Simulation summary

| formula | symmetry | method | result |
|---|---|---|---|
| Sr4Pd3Ge | Pmm2 | r2SCAN | bare plasma frequency ωpl 2.67 eV; root mean square (RMS) electron velocity on the Fermi surface 4.07 ×10⁵ m/s; ρ·λ 31.4 ×10⁻¹⁶ Ω m²; lowest plasma frequency ωp 1.44 eV; ωp,max 3.52 eV; best-axis ρλ 20.3 ×10⁻¹⁶ Ω m² |
| Zr5Si3B | P63/mcm | r2SCAN | bare plasma frequency ωpl 2.66 eV; root mean square (RMS) electron velocity on the Fermi surface 2.66 ×10⁵ m/s; ρ·λ 20.5 ×10⁻¹⁶ Ω m²; lowest plasma frequency ωp 2.07 eV; ωp,max 3.55 eV; best-axis ρλ 12.3 ×10⁻¹⁶ Ω m² |
| Ni8Si2P | C2/m | r2SCAN | bare plasma frequency ωpl 3.79 eV; root mean square (RMS) electron velocity on the Fermi surface 4.00 ×10⁵ m/s; ρ·λ 14.4 ×10⁻¹⁶ Ω m²; lowest plasma frequency ωp 2.46 eV; ωp,max 5.07 eV; best-axis ρλ 8.62 ×10⁻¹⁶ Ω m² |
| Ni8Ga2B | Immm | r2SCAN | bare plasma frequency ωpl 3.26 eV; root mean square (RMS) electron velocity on the Fermi surface 2.80 ×10⁵ m/s; ρ·λ 14.3 ×10⁻¹⁶ Ω m²; lowest plasma frequency ωp 2.78 eV; ωp,max 3.97 eV; best-axis ρλ 9.52 ×10⁻¹⁶ Ω m² |
| Ba2Ag4Zn3Sn | P-4m2 | r2SCAN | bare plasma frequency ωpl 3.66 eV; root mean square (RMS) electron velocity on the Fermi surface 5.37 ×10⁵ m/s; ρ·λ 21.9 ×10⁻¹⁶ Ω m²; lowest plasma frequency ωp 2.76 eV; ωp,max 4.03 eV; best-axis ρλ 17.8 ×10⁻¹⁶ Ω m² |
| RuRh6Zn | P4/mmm | r2SCAN | bare plasma frequency ωpl 5.53 eV; root mean square (RMS) electron velocity on the Fermi surface 4.19 ×10⁵ m/s; ρ·λ 7.28 ×10⁻¹⁶ Ω m²; lowest plasma frequency ωp 3.91 eV; ωp,max 6.18 eV; best-axis ρλ 5.84 ×10⁻¹⁶ Ω m² |
| BaPtZn | P63/mmc | r2SCAN | bare plasma frequency ωpl 4.06 eV; root mean square (RMS) electron velocity on the Fermi surface 6.90 ×10⁵ m/s; ρ·λ 21.8 ×10⁻¹⁶ Ω m²; lowest plasma frequency ωp 3.40 eV; ωp,max 4.36 eV; best-axis ρλ 19.5 ×10⁻¹⁶ Ω m² |
| NbCoRhCu | F-43m | r2SCAN | bare plasma frequency ωpl 3.90 eV; root mean square (RMS) electron velocity on the Fermi surface 4.87 ×10⁵ m/s; ρ·λ 16.4 ×10⁻¹⁶ Ω m² |
| Mg2IrIn | I-4m2 | r2SCAN | bare plasma frequency ωpl 5.17 eV; root mean square (RMS) electron velocity on the Fermi surface 7.25 ×10⁵ m/s; ρ·λ 13.7 ×10⁻¹⁶ Ω m²; lowest plasma frequency ωp 4.45 eV; ωp,max 5.49 eV; best-axis ρλ 12.7 ×10⁻¹⁶ Ω m² |
| Fe2CoInN | P4/mmm | r2SCAN | bare plasma frequency ωpl 3.29 eV; root mean square (RMS) electron velocity on the Fermi surface 3.34 ×10⁵ m/s; ρ·λ 18.1 ×10⁻¹⁶ Ω m²; lowest plasma frequency ωp 2.85 eV; ωp,max 3.50 eV; best-axis ρλ 15.4 ×10⁻¹⁶ Ω m² |
| PdPt2B | Imma | r2SCAN | bare plasma frequency ωpl 4.95 eV; root mean square (RMS) electron velocity on the Fermi surface 4.74 ×10⁵ m/s; ρ·λ 10.3 ×10⁻¹⁶ Ω m²; lowest plasma frequency ωp 4.32 eV; ωp,max 5.35 eV; best-axis ρλ 9.18 ×10⁻¹⁶ Ω m² |
| Ba3N2 | P-3m1 | r2SCAN+rVV10 | bare plasma frequency ωpl 1.38 eV; root mean square (RMS) electron velocity on the Fermi surface 1.98 ×10⁵ m/s; ρ·λ 59.9 ×10⁻¹⁶ Ω m²; lowest plasma frequency ωp 0.48 eV; ωp,max 1.65 eV; best-axis ρλ 42.5 ×10⁻¹⁶ Ω m² |
| SrCu11 | I41/amd | r2SCAN | bare plasma frequency ωpl 5.11 eV; root mean square (RMS) electron velocity on the Fermi surface 6.55 ×10⁵ m/s; ρ·λ 13.1 ×10⁻¹⁶ Ω m²; lowest plasma frequency ωp 4.75 eV; ωp,max 5.76 eV; best-axis ρλ 10.5 ×10⁻¹⁶ Ω m² |
| ZrVAl | Imma | r2SCAN | bare plasma frequency ωpl 2.27 eV; root mean square (RMS) electron velocity on the Fermi surface 2.41 ×10⁵ m/s; ρ·λ 25.0 ×10⁻¹⁶ Ω m²; lowest plasma frequency ωp 1.75 eV; ωp,max 2.83 eV; best-axis ρλ 17.4 ×10⁻¹⁶ Ω m² |
| Sc5SnTe5 | C2/m | r2SCAN+rVV10 | bare plasma frequency ωpl 2.52 eV; root mean square (RMS) electron velocity on the Fermi surface 5.00 ×10⁵ m/s; ρ·λ 39.4 ×10⁻¹⁶ Ω m²; lowest plasma frequency ωp 2.38 eV; ωp,max 2.75 eV; best-axis ρλ 33.4 ×10⁻¹⁶ Ω m² |
| BaEu2PtO5 | P-4b2 | r2SCAN | bare plasma frequency ωpl 0.63 eV; root mean square (RMS) electron velocity on the Fermi surface 0.65 ×10⁵ m/s; ρ·λ 87.9 ×10⁻¹⁶ Ω m²; lowest plasma frequency ωp 0.49 eV; ωp,max 0.85 eV; best-axis ρλ 53.6 ×10⁻¹⁶ Ω m² |
| Mg14SnSi | P-6m2 | r2SCAN | bare plasma frequency ωpl 5.15 eV; root mean square (RMS) electron velocity on the Fermi surface 7.63 ×10⁵ m/s; ρ·λ 15.0 ×10⁻¹⁶ Ω m²; lowest plasma frequency ωp 5.02 eV; ωp,max 5.40 eV; best-axis ρλ 13.9 ×10⁻¹⁶ Ω m² |
| HfVFe4 | F-43m | r2SCAN | bare plasma frequency ωpl 3.73 eV; root mean square (RMS) electron velocity on the Fermi surface 3.00 ×10⁵ m/s; ρ·λ 12.1 ×10⁻¹⁶ Ω m²; charge-current spin polarization Pj 39 % |
| Mg8RuPt2 | Immm | r2SCAN | bare plasma frequency ωpl 4.52 eV; root mean square (RMS) electron velocity on the Fermi surface 5.83 ×10⁵ m/s; ρ·λ 15.2 ×10⁻¹⁶ Ω m²; lowest plasma frequency ωp 3.38 eV; ωp,max 5.17 eV; best-axis ρλ 11.5 ×10⁻¹⁶ Ω m² |
| La2HfIr4Ge3 | P-4m2 | r2SCAN | bare plasma frequency ωpl 3.07 eV; root mean square (RMS) electron velocity on the Fermi surface 4.17 ×10⁵ m/s; ρ·λ 22.7 ×10⁻¹⁶ Ω m²; lowest plasma frequency ωp 2.36 eV; ωp,max 3.37 eV; best-axis ρλ 18.8 ×10⁻¹⁶ Ω m² |
| Fe2CoRh | P4/mmm | r2SCAN | bare plasma frequency ωpl 6.26 eV; root mean square (RMS) electron velocity on the Fermi surface 5.42 ×10⁵ m/s; ρ·λ 8.88 ×10⁻¹⁶ Ω m²; lowest plasma frequency ωp 5.97 eV; ωp,max 6.40 eV; best-axis ρλ 8.85 ×10⁻¹⁶ Ω m² |
| ScCoIrB2 | I-4m2 | r2SCAN | bare plasma frequency ωpl 5.17 eV; root mean square (RMS) electron velocity on the Fermi surface 5.66 ×10⁵ m/s; ρ·λ 10.9 ×10⁻¹⁶ Ω m²; lowest plasma frequency ωp 4.50 eV; ωp,max 6.29 eV; best-axis ρλ 7.72 ×10⁻¹⁶ Ω m² |
| Y3As2 | P-3m1 | r2SCAN+rVV10 | bare plasma frequency ωpl 2.66 eV; root mean square (RMS) electron velocity on the Fermi surface 4.15 ×10⁵ m/s; ρ·λ 29.6 ×10⁻¹⁶ Ω m²; lowest plasma frequency ωp 1.29 eV; ωp,max 3.13 eV; best-axis ρλ 21.4 ×10⁻¹⁶ Ω m² |
| Sr4Pt3Zn | Pmm2 | r2SCAN | bare plasma frequency ωpl 3.27 eV; root mean square (RMS) electron velocity on the Fermi surface 5.10 ×10⁵ m/s; ρ·λ 26.9 ×10⁻¹⁶ Ω m²; lowest plasma frequency ωp 1.93 eV; ωp,max 4.25 eV; best-axis ρλ 16.6 ×10⁻¹⁶ Ω m² |